NiRhPdPt (space group I$\bar{4}$m2, No. 119) by r2SCAN meta-GGA → saturation magnetisation μ_0M_s 0.60 T, spin polarization at E$_{F}$ -55 %
TlAg6F12 (space group R-3) by r2SCAN meta-GGA → saturation magnetisation μ_0M_s 0.12 T
Fe$_{17}$Ni$_{12}$ (space group I$\bar{4}$3m, No. 217) by r2SCAN meta-GGA → saturation magnetisation μ_0M_s 2.02 T, spin polarization at E$_{F}$ -63 %
Y$_{2}$ScAs$_{2}$ (space group P4/mbm, No. 127) by r2SCAN meta-GGA → saturation magnetisation μ_0M_s 0.077 T, spin polarization at E$_{F}$ 45 %